A (11-20) slab of WN2 in P6422 (6.8 Å thick) was studied in DFT-HSE06, where its WF equals 5.42 eV.
A (001) slab of Pt6Si5 in P21/m was studied in DFT-r2SCAN, where its WF equals 5.11 eV.
Within DFT-r2SCAN, a (010) slab of La5Sb4Te in Immm is found to have a WF of 3.32 eV.
Within DFT-r2SCAN, a (10-10) slab of ScRh6P4 in P-6 (Rh-terminated, with P beneath) is found to have a WF of 4.37 eV.
Within DFT (LDA), a (0001) slab of PtAg in P-3m1 (9.5 Å thick) is found to have a WF of 5.16 eV.
Within optB88-vdW, an atomically thin sheet of HfZr2STe5 in Cm (1L) (remark: doubtful) is found to have a WF of 5.04 eV.
A (010) slab of La2PtSi2 in C2/m (8.6 Å thick) was studied in TM, where its WF equals 3.33 eV.
Within DFT-r2SCAN, the (101) surface of Ca2Pt7AlP3 in I-4m2 (ending in Pt over P, Pt, Pt, Pt, P, Pt and P) is found to have a WF of 5.19 eV.
Within DFT-r2SCAN, a (100) slab of GaSi64 in P-43m (terminated by Si (out of 8 Si), with 8 Si, 8 Si, 8 Si, 8 Si, 8 Si and 8 Si beneath) is found to have a WF of 4.82 eV.
The (001) surface of TiSeS in P21/m was studied in r²SCAN+D4, where its WF equals 5.70 eV.
Within DFT-r2SCAN, the (310) surface of Hf4TiN4 in I4/m is found to have a WF of 2.69 eV.
A (11-21) slab of SrMoN2 in P63/mmc was studied in DFT-r2SCAN, where its WF equals 2.16 eV.